Calculated properties

We ran r²SCAN on LiZrSe2 (space group Fd-3m) and found that its formation energy per atom is -1.52 eV per atom. We ran r²SCAN on CaIrAlSi2 (space group I-4m2) and found that its formation energy per atom is -0.70 eV per atom.